compound; symmetry; functional; result
Be3Ir; Pm-3n, #223; r2SCAN; "volume of the conventional unit cell 79.04 Å³; number of atoms in the cell 8"
HfRu2Te6; Pc, #7; r²SCAN+rVV10; volume of the conventional unit cell (72 atoms) 1821 Å³
AlIrMn2; Cmcm, #63; r2SCAN; "volume of the conventional unit cell 222.9 Å³; number of atoms in the cell 16"
AlBaF2O3P; P-62c, #190; PBEsol; volume of the conventional unit cell (Z = 2) 227.2 Å³
Cl12ZnZr6; R-3, #148; r2SCAN; volume of the conventional unit cell (hexagonal axes, 57 atoms) 1407 Å³
V3Ru4Si; R-3m; r2SCAN; volume of the conventional unit cell (hexagonal axes, Z = 3) 313.7 Å³
AlScY; P6_3/mmc, #194; r2SCAN; volume of the conventional unit cell (Z = 2) 144.5 Å³
A15 Mo3Si; Pm-3n, #223; r2SCAN; volume of the conventional unit cell (Z = 2) 116.6 Å³
Mo3O12W; Cm, #8; r2SCAN; "volume of the conventional unit cell 415.0 Å³; number of formula units Z 2; volume per atom 12.97 Å³"
AlNi12Pt3; P4/mmm, #123; r2SCAN; "volume of the conventional unit cell (Z = 1) 186.6 Å³; volume per atom 11.66 Å³"
Gd2HfO5; Cmcm, #63; HSE06; "volume of the conventional unit cell 512.6 Å³; number of atoms in the cell 32; volume per atom 16.02 Å³"
MgN2Zr; R-3m, #166; vdW-DF-C09; "volume of the conventional unit cell (hexagonal axes) 137.4 Å³; number of atoms in the cell 12; volume per atom 11.45 Å³"